Computed values

[r2SCAN] PtIrMoTa (Pmmm, #47): average interband dielectric loss factor ε″ over the 800–2500 nm band = 28